DFT results

Calculations on antimony-121 Mössbauer spectra of lanthanum yttrium rhodium antimonide (La2YRh4Sb3) (P-4m2) with DFT (r2SCAN) yield a site-averaged isomer shift δ_IS (rel. to InSb) of 2.25 mm/s. Calculations on Y(i) in YPS4 (I4_1/acd) with r2SCAN with HSE06 band edges (remark: further charges may be stable) yield a zero-phonon line energy E_ZPL for capture of a hole by the defect with charge +1 of 1.67 eV, a lattice relaxation energy for hole capture by the +1 charge state of 1.41 eV, a mean phonon energy E_ph for capture of a hole by the +1 charge state of 13 meV, a lower bound on the HR factor for hole capture at charge +1 of 108.9 and a classical nonradiative hole-trapping barrier (defect charge +1 before capture) of 0.01 eV. Calculations on YScAuAg intermetallic (P4mm) with DFT (PBEsol) (remark: doubtful) yield an ab-plane electron-phonon resistivity at 300 K of 28.71 micro-ohm cm. With hybrid DFT (HSE06), we obtain for neutral Va(H) in kieserite-type H2NiSeO5 (36-atom cell) a calculated maximum bandgap in the neighbourhood of the Fermi energy of 3.001 eV, a calculated electronic gap between occupied and empty levels of 1.296 eV, a cell spin magnetic moment of 7 μB and a largest atomic spin magnetic moment of 1.749 μB.